DFT results

Formula, Space group, System, Method, Remark, Result
Y2ScRuGa3Ge2, Amm2, -, r2SCAN, -, field gradient Vzz (Y) 2.78 ×10²¹ V/m²; field gradient's asymmetry (Y) 0.74; field gradient Vzz (Sc) 1.54 ×10²¹ V/m²; field gradient's asymmetry (Sc) 0.78; quadrupole coupling size (Sc) 8.20 MHz; highest NQR line (Sc) 1.64 MHz
Ba2PtSe, R-3m, -, r2SCAN+rVV10, -, shear modulus 21.4 GPa; Young's modulus 54.7 GPa; Poisson ratio 0.28; density 6.69 g/cm³; hydrostatic bulk modulus 41.4 GPa; universal anisotropy index 1.4
BiInSe3, R3m, "Tb at the Bi position (TbBi), in the growth that favours it most", r2SCAN+rVV10 with HSE06 band edges, -, formation energy with Fermi level at valence band top (charge +2) 1.11 eV; formation energy with Fermi level at valence band top (charge 0) 0.37 eV; formation energy with Fermi level at valence band top (charge -1) 1.87 eV; formation energy with Fermi level at valence band top (charge -2) 3.39 eV
ThMnPN, P4/nmm, -, r2SCAN, -, volume 18.0 Å³/atom
C3H3BrO2, Cmc21, at 1 GPa, HSE06+BSE, -, median energy of the optical transitions 7.769 eV
trigonal SbI3, -, "Al at the Sb position (AlSb), in equilibrium with the phases into which the crystal would decompose", r2SCAN+rVV10 with HSE06 band edges, further charges may be stable, formation energy with Fermi level in mid gap 0.28 eV
PtHg, C2/m, -, r2SCAN, -, net moment 0.00 μB/atom
YAuZn11, C2/m, -, r2SCAN, -, "electrons per atom (filled shells, Y 4d) 3.0; band centre from the Fermi level (filled shells, Y 4d) -2.06 eV; electrons per atom (filled shells, Au 5d) 9.7; band centre from the Fermi level (filled shells, Au 5d) -5.51 eV; electrons per atom (filled shells, Zn 3d) 10; band centre from the Fermi level (filled shells, Zn 3d) -7.70 eV"
C10H8Ag3ClN2O4S2, C2/c, -, r2SCAN+rVV10, -, elastic constant (C44) 1.5 GPa; elastic constant (C55) 9.1 GPa; elastic constant (C66) 5.8 GPa; elastic constant (C15) 10.3 GPa; elastic constant (C25) 1.0 GPa; elastic constant (C35) 3.7 GPa
PdTeSe, P21/m, -, r2SCAN, -, absorption of a small sphere in water (400 to 700 nm) 14 μm²/μm³; absorption of a small sphere in water (700 to 1350 nm) 3.5 μm²/μm³
Sr2Pd3PtSb4, P-4m2, -, r2SCAN, -, states at Fermi level with spin-orbit coupling 0.41 per eV per atom
Ta5Cr4Mn, P4/mmm, -, r2SCAN, -, volume 14.7 Å³/atom